Calculated properties

Within r2SCAN, orthorhombic Sr$_{3}$Ru$_{2}$Sn$_{7}$ (Cmmm, orthorhombic) is found to have a DOS at the Fermi level of 0.60 per eV per atom.